DFT results

Q: What does HSE06 + SOC give for CB electrons in Sr6CdSn(BO3)6 (R-3)?
A: The S at carrier concentration 1e+18 cm⁻³ and T = 300 K is -420 μV K⁻¹, the S at carrier concentration 1e+19 cm⁻³ and T = 300 K is -228 μV K⁻¹ and the S at carrier concentration 1e+20 cm⁻³ and T = 300 K is -77 μV K⁻¹.

Task: estimate the r2SCAN+rVV10 shifted to the HSE06 gap result for Li2PuBr6 (P-31c).
Answer: zero-frequency electronic refractive index 1.96, ε_inf 3.83, refractive index at a wavelength of 589 nm 2.07, Δn(λ → ∞) 0.085, birefringence at a wavelength of 589 nm 0.140 and direct-transition absorption onset at α = 1 × 10⁴ cm⁻¹ 2.33 eV

Task: estimate the HSE06 result for Na substituting for Bi in Bi4Ge3O12 (I-43d) (1 in 8).
Answer: computed widest band gap in the vicinity of the Fermi level 2.661 eV and computed ε(lowest unoccupied) − ε(highest occupied) 2.089 eV
In experiments on undoped Bi4Ge3O12 (eulytite, I-43d), the band gap is 4.1 eV (298 K, approximate).

Task: estimate the r²SCAN result for Ti2Pt2Au (P4/mbm).
Answer: main component Vzz of the EFG tensor at Ti -4.01 ×10²¹ V/m², Ti quadrupolar asymmetry parameter ηQ 0.90, abs(CQ) for Ti 24.0 MHz and frequency of the uppermost Ti NQR line 4.69 MHz

Q: What does r2SCAN + SOC give for NiHf2S4 (Cm) (remark: The undoped crystal's own electrons and holes change the coefficient by 10 μV/K or more up to 10¹⁸ per cm³ at 300 K, up to 10¹⁹ at 600 K and up to 10²⁰ at 900 K, and the second set's often at heavier doping and lower temperature too. Those values, of which some even have their sign reversed, hang on the gap, and on giving electrons and holes the same relaxation time. r2SCAN usually makes a gap too narrow. HSE06 gives these bands a gap of 0.88 eV)?
A: The σ/τ (undoped, best-conducting axis, 300 K) is 0.015 ×10¹⁸ per Ω m s, the σ/τ (undoped, best-conducting axis, 600 K) is 0.59 ×10¹⁸ per Ω m s, the σ/τ (undoped, best-conducting axis, 900 K) is 2.4 ×10¹⁸ per Ω m s, the σ2/τ (undoped, 300 K) is 0.013 ×10¹⁸ per Ω m s, the σ2/τ (undoped, 600 K) is 0.50 ×10¹⁸ per Ω m s and the σ2/τ (undoped, 900 K) is 2.1 ×10¹⁸ per Ω m s.

Task: estimate the r2SCAN+rVV10 with HSE06 band edges result for orthorhombic AlGaN2(010) [wurtzite (10-10)] deposited on orthorhombic GeS(100).
Answer: VBO (AlGaN2 relative to GeS) -1.61 eV and CBO (AlGaN2 relative to GeS) 1.09 eV

Q: What does r²SCAN give for WGa12Al6 (R-3)?
A: The ρλ product along the least favorable axis is 17.1 ×10⁻¹⁶ Ω m².

Task: estimate the r²SCAN result for YAu (Cmcm).
Answer: 4d orbital population per Y atom (occupied states) 2.1, EF-referenced center of mass of the occupied Y 4d partial DOS -2.38 eV, 5d orbital population per Au atom (occupied states) 9.5 and EF-referenced center of mass of the occupied Au 5d partial DOS -5.18 eV

Task: estimate the r2SCAN+U result for KTl3Cu4O4 (C2).
Answer: modulus of rigidity (G) 11 GPa and E-modulus 28 GPa

Task: estimate the r²SCAN result for ScAl3 (R-3m).
Answer: elastic stiffness constant C11 165 GPa, elastic stiffness constant C12 44.9 GPa, elastic stiffness constant C13 54.0 GPa, elastic stiffness constant C33 189 GPa, elastic stiffness constant C44 82.9 GPa and elastic stiffness constant C14 -3.6 GPa

Q: What does r²SCAN give for BaPtAgSn2 (P4/nmm)?
A: The Fermi-level DOS projected onto Ba 5d orbitals (per eV per Ba atom) is 0.50, the Fermi-level DOS projected onto Pt 5d orbitals (per eV per Pt atom) is 0.25, the Fermi-level DOS projected onto Ag 4d orbitals (per eV per Ag atom) is 0.073, the Fermi-level DOS projected onto Sn 5s orbitals (per eV per Sn atom) is 0.039 and the Fermi-level DOS projected onto Sn 5p orbitals (per eV per Sn atom) is 0.59.

Q: What does r2SCAN+rVV10 and r2SCAN give for TlI3 (Pnma)?
A: The position of the strongest infrared absorption band is 154 1/cm, the intensity of the strongest infrared line is 66.0 km/mol, the total IR intensity is 334 km/mol and the highest LO frequency of the IR-active modes is 163 1/cm.

Task: estimate the r2SCAN + SOC result for CsCl4 (P21/c).
Answer: valence-band spin splitting 0.00 meV, valence-band linear Rashba/Dresselhaus spin-splitting coefficient 0.00 eV Å, energy separation of the spin-split conduction bands 0.00 meV and SOC-induced spin-splitting parameter α (conduction band) 0.00 eV Å

Task: estimate the r²SCAN result for Nb2CrSi2 (P4/mbm).
Answer: absorption cross section per unit volume of a small sphere in water from 400 to 700 nm 12 μm²/μm³ and absorption cross section per unit volume of a small sphere in water from 700 to 1350 nm 3.7 μm²/μm³

Task: estimate the r²SCAN result for YCo2RhB2 (Cmmm).
Answer: Fermi-level DOS projected onto Y 4d orbitals (per eV per Y atom) 0.25, Fermi-level DOS projected onto Co 3d orbitals (per eV per Co atom) 0.29, Fermi-level DOS projected onto Rh 4d orbitals (per eV per Rh atom) 0.31 and Fermi-level DOS projected onto B 2p orbitals (per eV per B atom) 0.12

Q: What does r2SCAN+rVV10 with HSE06 band edges give for Cd on the Sb site (Cd_{Sb}) in chalcopyrite CdSiSb2 (in the growth regime where the defect forms most readily)?
A: The defect formation energy at mid-gap is 1.54 eV.

Task: estimate the r2SCAN + SOC result for positive charge carriers (holes) in nevskite (BiSe) (remark: The undoped crystal's own electrons and holes change the coefficient by 10 μV/K or more up to 10²⁰ per cm³ at 300 K, up to 10²⁰ at 600 K and up to 10²¹ at 900 K, and the second set's often at heavier doping and lower temperature too. Those values, of which some even have their sign reversed, hang on the overlap, and on giving electrons and holes the same relaxation time. r2SCAN can close a real gap. HSE06 gives these bands no gap).
Answer: highest power factor normalised by the relaxation time at 300 K 4.7 ×10¹⁰ W/(m K² s), highest power factor normalised by the relaxation time at 600 K 3.6 ×10¹⁰ W/(m K² s) and highest power factor normalised by the relaxation time at 900 K 2.3 ×10¹⁰ W/(m K² s)

Task: estimate the r2SCAN+rVV10 result for Cu2HgGeTe3S (Cm).
Answer: average phonon frequency ⟨ω⟩ 135 1/cm, Debye temp. (from avg. phonon frequency) 260 K, max. phononic bandgap width 33 1/cm, zero-point vibrational energy (ZPVE) 25.2 meV atom⁻¹ and cv at 298 K 0.234 J g⁻¹ K⁻¹

Q: What does r2SCAN+rVV10 give for a SiO2(110) [I-42d]/rhombohedral Bi2Te2S(0001) junction?
A: The shortest film–substrate distance is 2.62 Å.

Q: What does sX-LDA give for Rh2CuSi (P4/mmm)?
A: The computed band-gap energy is 0.0 eV.

Task: estimate the r²SCAN result for MnCoZn (I4mm).
Answer: interband part of Im ε(ω) at a photon energy of 0.5 eV 23, interband part of Im ε(ω) at a photon energy of 0.75 eV 8.6, interband part of Im ε(ω) at a photon energy of 1 eV 8.7, interband part of Im ε(ω) at a photon energy of 1.25 eV 12, interband part of Im ε(ω) at a photon energy of 1.5 eV 16 and interband part of Im ε(ω) at a photon energy of 2 eV 18

Q: What does PBEsol + SOC give for WMo3 (P2/m)?
A: The relative increase in electrical resistivity with temperature at 300 K is 0.38 % per K, the ρ(77 K) is 0.65 μΩ·cm, the electrical resistivity ρ at 300 K of a 8 nm wire oriented along the most favourable of the three axes is 12 μΩ·cm, the current-weighted electron mean free path at 300 K is 13 nm, the transport relaxation time τtr (Drude model, 300 K) is 13 fs and the carrier thermal conductivity at 300 K according to the Wiedemann–Franz law is 130 W/m·K.

Q: What does r²SCAN give for Tl2Nb3S6 (R32)?
A: The incompressibility is 58 GPa.

Task: estimate the r2SCAN+rVV10 result for Ta3SeI3Br4 (P3m1).
Answer: basal-plane hole effective mass 7.3 m0 and hole effective mass along the c axis 7.0 m0